Calculated properties

PBEsol run on MoAg in Amm2 finished: volume of the conventional unit cell = 258.0 Å³, number of formula units Z = 8
PBEsol run on MnB2 in Cmmm (remark: not the ground state) finished: volume of the conventional unit cell = 43.97 Å³, number of formula units Z = 2
PBEsol run on FeIn2Mn in P4/mmm, #123 finished: volume of the conventional unit cell = 64.81 Å³, number of formula units Z = 1, volume per atom = 16.20 Å³
PBE run on AlSc2 in P6_3/mmc, #194 finished: volume of the conventional unit cell (6 atoms) = 128.0 Å³
r²SCAN+rVV10 run on Br6KOs in C2/c, #15 finished: volume of the conventional unit cell = 991.4 Å³, number of formula units Z = 4
PBEsol run on As4GeMg2Si in I-4, #82 finished: volume of the conventional unit cell (16 atoms) = 384.1 Å³
PBEsol run on O9Sr3Ta2Ti in P-3m1, #164 finished: volume of the conventional unit cell (Z = 1) = 189.3 Å³
r²SCAN run on Ba4Sr5 in I4/mmm finished: volume of the conventional unit cell (Z = 2) = 1113 Å³
PBEsol run on hexagonal diamond Sn in P6_3/mmc, #194 finished: volume of the conventional unit cell (4 atoms) = 139.6 Å³, volume per atom = 34.89 Å³
r²SCAN+U run on CuMnF4 in P2/c finished: volume of the conventional unit cell = 160.3 Å³, number of formula units Z = 2, volume per atom = 13.36 Å³
PBEsol run on Ru2Ni4Al3Ge3 in I4/mmm finished: volume of the conventional unit cell (Z = 2) = 297.5 Å³
PBE+D3(BJ) run on MoSe4Ta in P-3m1, #164 finished: volume of the conventional unit cell (Z = 2) = 246.5 Å³, volume per atom = 20.54 Å³
PBE run on Al2ScInN4 in I-4m2 finished: volume of the conventional unit cell = 169.6 Å³, number of formula units Z = 2
HSE06 run on LuScF6 in I-4m2 finished: volume of the conventional unit cell (16 atoms) = 273.8 Å³
PBEsol run on AlAs2Ga2P in Cm, #8 finished: volume of the conventional unit cell = 262.7 Å³, number of formula units Z = 2, volume per atom = 21.89 Å³
r²SCAN run on K2P2Pd3 in Cmcm, #63 finished: volume of the conventional unit cell (28 atoms) = 672.8 Å³, volume per atom = 24.03 Å³